Computed values

| Crystal | Symmetry | Theory | Result |
|---|---|---|---|
| monoclinic BeMg2CdTe4 | Cm | PET-OMAD-S (machine-learned potential) | unit cell volume 486.7 Å³; number of atoms in the cell 16 |
| cubic Sc2Ti2O7 | Fd-3m | r2SCAN | unit cell volume (Z = 8) 946.2 Å³; volume per atom 10.75 Å³ |